| compound | symmetry | method | result |
|---|---|---|---|
| TaIrGe | F-43m | BEEF-vdW | unit cell volume 219.4 Å³; number of formula units Z 4; volume per atom 18.28 Å³ |
| Ba2B5O9Cl | Cc | r²SCAN | cell volume V (68 atoms) 898.3 Å³ |
| BeGeAs2 | R3m | LDA | unit cell volume (hexagonal axes) 230.1 Å³; number of atoms in the cell 12; volume per atom 19.18 Å³ |
| Sc2TiO5 | Cmc2_1 | HSE | unit cell volume (32 atoms) 397.1 Å³ |
| ZrHf4N5 | R-3m | BLYP | volume of the conventional unit cell (hexagonal axes) 366.4 Å³; number of formula units Z 3 |
| C13H14N2O3S | P-1 | r2SCAN+rVV10 | cell volume (Z = 2) 601.3 Å³ |
| γ-indium(II) selenide | - | HSE06+D3 | cell volume V (hexagonal axes) 361.1 Å³; number of formula units Z 6 |
| ordered Ta0.5Nb1.5PtSi2 | Cm | GGA-PBEsol | conventional cell volume (20 atoms) 301.1 Å³ |